Computed values

K2NaBiF6 (P21/c); r2SCAN shifted to the HSE06 gap; direct optical absorption onset E_onset at 1 μm⁻¹: 6.48 eV; computed energy difference ΔE (absorption onset minus band gap): 0.04 eV; direct optical absorption onset E_onset at 10 μm⁻¹: 6.54 eV; direct-transition absorption coefficient α(589 nm): 0.00 per μm; ideal PCE at 0.5 μm absorber thickness (direct transitions only): 0.0 %
Mg8CuAu2 (C2/m); DFT (r2SCAN); Cu 3d orbital occupancy per atom: 9.9; mean energy of the filled copper 3d states measured from the Fermi level: -3.22 eV; Au 5d orbital occupancy per atom: 9.8; mean energy of the filled gold 5d states measured from the Fermi level: -5.28 eV
a-Tm0.7Sc0.3O0.91N0.39–GaN interface; r2SCAN with hybrid band edges (remark: a learned potential made the glass; this method failed a lab check: barrier for electrons; 4f levels left out); conduction-band offset ΔEc (Tm0.7Sc0.3O0.91N0.39 relative to GaN): 1.218 eV
NbCoNiGa (F-43m); DFT (r2SCAN); Nb 4d orbital occupancy per atom: 4.4; mean energy of the filled niobium 4d states measured from the Fermi level: -3.33 eV; Co 3d orbital occupancy per atom: 7.8; mean energy of the filled cobalt 3d states measured from the Fermi level: -2.74 eV; Ni 3d orbital occupancy per atom: 8.8; mean energy of the filled nickel 3d states measured from the Fermi level: -2.56 eV
Sr2Ag3Zn4Ga (P-4m2); DFT (r2SCAN); Ga NQCC (absolute value): 12.0 MHz; max. NQR freq. (Ga): 6.02 MHz
Ni3Si2 (Pnma); DFT (r2SCAN); D(EF): 0.51 per eV per atom
MnPt (001) (P4/mmm)/BaS (100) (Fm-3m); r2SCAN+rVV10; shortest nearest-neighbor distance across the interface: 2.68 angstrom; potential step due to the interface dipole: 2.31 eV
Tb2Co2Al (Immm); DFT (r2SCAN); TMF (4f moments excluded): 556 K; bandwidth of spin-wave excitations: 710 meV
TiSn7O16 (Immm), O diffusion via vacancies, ion charge: -2, path: the easiest that leads in all three directions; r2SCAN on a learned potential's paths; 3D migration barrier: 1.74 eV
MnSc7In8Se16 (C2/m); HSEsol; density: 5.45 g/cm^3; ΔE vs. competing phases: 69 meV per atom
Ta4Mn2Si5 (Ibam); DFT (r2SCAN); magnitude of the spin contribution to the manganese magnetic moment in the presence of SOC: 2.64 μ_B
La2Pd2O5 (P42/m); DFT (r2SCAN); static dielectric constant ε0: 17.6
NaBaNbS4 (P21/c); r2SCAN+rVV10; Ba NQCC (absolute value): 31.7 MHz; max. NQR freq. (Ba): 16.8 MHz; main component Vzz of the EFG tensor at Nb: -2.09 ×10²¹ V/m²; ηQ(Nb): 0.92; Nb NQCC (absolute value): 16.2 MHz; max. NQR freq. (Nb): 2.50 MHz
C9H21Cl2N3OPt (P-1); r2SCAN+rVV10; computed E_gap: 3.08 eV
monoclinic Cr3Te4; r2SCAN+rVV10; upper limit of the phonon spectrum: 233 1/cm; phonon band center: 138 1/cm; TD derived from the average phonon frequency: 264 K; maximum phonon gap width Δω_max: 33 1/cm; E_ZPE: 25.6 meV per atom; gravimetric heat capacity at constant volume (298 K): 0.251 kJ/(kg K)
WMnPt6 (P4/mmm); DFT (r2SCAN); cell volume per atom: 15.2 Å^3/atom